Calculated properties

Compound	Symmetry	Theory	Remark	Result
nickel nitrate	P21/c	r²SCAN+U	-	cell volume (Z = 2) 191.2 Å³
ordered Ge1.5Sn1.5N4	Pm	PET-OMat-S+D3(BJ) (machine-learned potential)	-	cell volume 197.9 Å³; number of atoms in the cell 14; volume per atom 14.14 Å³
L10 VRh	-	MS-B86bl	-	cell volume 26.89 Å³; number of formula units Z 1
Ru2ZrGe	P4/mmm	HSEsol	-	cell volume (4 atoms) 58.83 Å³
Li2Fe5S8	P1	DFT-r2SCAN	-	cell volume (15 atoms) 306.8 Å³
Ca2LaGaS5	P4/mmm	DFT-r2SCAN	-	cell volume 209.0 Å³; number of formula units Z 1
SiGeP2O	P21	DFT-PBEsol	-	cell volume (Z = 2) 185.6 Å³
KSr15Ir8Ta8O48	R3	DFT-r2SCAN	-	cell volume (hexagonal axes) 3026 Å³; number of formula units Z 3
Cu4ZrSnS6	Cm	DFT-PBEsol	doubtful: it relaxed to a cell whose proportions differ from the given one's by over 8%	cell volume 468.2 Å³; number of atoms in the cell 24; volume per atom 19.51 Å³
Pa5Si3	P63/mcm	DFT-r2SCAN	-	cell volume (16 atoms) 367.2 Å³
Cd4ZnSeTe4	I-4m2	r²SCAN+rVV10+SOC	-	cell volume (20 atoms) 639.2 Å³
Cd6SSe5	P31m	DFT-r2SCAN	-	cell volume (Z = 1) 339.8 Å³